r2SCAN+rVV10 run on La3P2S [P-3m1, #164] finished: energy above hull (E_hull) = 10 meV atom⁻¹, cohesive energy of the solid = 5.89 eV atom⁻¹, density of states at the Fermi level = 0.28 per eV per atom, bare electronic specific heat coefficient γ = 4.02 mJ/(mol K²), density ρ = 5.26 g cm⁻³
r2SCAN run on CaLa3Rh4O12 [Pm, #6] finished: energy above hull (E_hull) = 5 meV atom⁻¹, cohesive energy of the solid = 5.75 eV atom⁻¹, density of states at the Fermi level = 0.35 per eV per atom, bare electronic specific heat coefficient γ = 16.6 mJ/(mol K²), density ρ = 7.20 g cm⁻³
r2SCAN run on CaLaAgGe [F-43m, #216] finished: energy above hull (E_hull) = 65 meV atom⁻¹, cohesive energy of the solid = 3.79 eV atom⁻¹, density of states at the Fermi level = 0.30 per eV per atom, bare electronic specific heat coefficient γ = 2.80 mJ/(mol K²), density ρ = 5.81 g cm⁻³
a learned potential, harmonic, on a structure that the potential relaxed and DFT didn't run on BaCdF4 [Cmc2_1, #36] finished: first phononic band gap edge ratio from a machine-learned interatomic potential (upper/lower, 1 when there is no gap) = 1, E_ZP (ML potential) = 37.8 meV atom⁻¹, vibrational entropy at 298 K from a machine-learning potential = 191.4 J/(mol K)
r2SCAN run on HfCoZn [Cmcm, #63] finished: energy above hull (E_hull) = 0.0 meV atom⁻¹, cohesive energy of the solid = 4.49 eV atom⁻¹, density of states at the Fermi level = 0.46 per eV per atom, bare electronic specific heat coefficient γ = 3.21 mJ/(mol K²), density ρ = 11.32 g cm⁻³, formation energy per atom including spin-orbit coupling = -0.313 eV atom⁻¹
r2SCAN run on CuFeS4 [P2/m, #10] finished: energy above hull (E_hull) = 60 meV atom⁻¹, cohesive energy of the solid = 3.70 eV atom⁻¹, density of states at the Fermi level = 0.38 per eV per atom, bare electronic specific heat coefficient γ = 5.34 mJ/(mol K²), density ρ = 4.60 g cm⁻³
PBEsol+DMFT run on Ni5Si [Cmmm, #65], (010) surface, 10.2-Å-thick slab finished: γ = 45.036 mJ/(mol K²)
r2SCAN+rVV10 run on PrBi [P4/mmm, #123] (remark: 4f levels left out) finished: energy above hull (E_hull) = 258 meV atom⁻¹, density of states at the Fermi level = 0.28 per eV per atom, bare electronic specific heat coefficient γ = 1.32 mJ/(mol K²), density ρ = 9.39 g cm⁻³, formation energy per atom including spin-orbit coupling = -0.936 eV atom⁻¹ [measured: PrBi (NaCl type, Fm-3m): formation enthalpy = -47.8 kcal/mol]
r2SCAN, harmonic run on NaEr4Ge4 [Pnma] finished: harmonic vibrational entropy at 298 K from r2SCAN = 348.3 J/(mol K), highest zone-centre mode frequency from r²SCAN, neglecting LO–TO splitting = 266 cm⁻¹, largest-magnitude imaginary frequency in the r2SCAN phonon spectrum (shown as negative, 0 if none) = 0 cm⁻¹, lowest zone-center optical phonon frequency from r2SCAN (imaginary modes shown as negative) = 45 cm⁻¹, avg. phonon freq. (DFT, r2SCAN) = 134 cm⁻¹, vibrational zero-point energy at the r²SCAN level = 24.9 meV atom⁻¹
r2SCAN run on amorphous W76Zr24 (remark: a learned potential made the glass; some cells are partly ordered) finished: phonon entropy S_ph (T = 300 K) = 4.58 k_B per atom, ZPVE = 25.5 meV atom⁻¹
r2SCAN run on SrSnO3 [Cmcm, #63] finished: min. optical phonon freq. at Γ (imag. as negative) = 93.54 cm⁻¹, linear CTE α_avg (300 K) = 8.125 ×10⁻⁶ K⁻¹, Grüneisen parameter at 300 K = 1.383, isobaric heat capacity C_p at T = 300 K = 101.15 J/(mol K), entropy at 298.15 K = 102.95 J/(mol K)
PBEsol+DMFT run on LaCoCuSi2 [P4/nmm, #129] finished: γ = 8.810 mJ/(mol K²)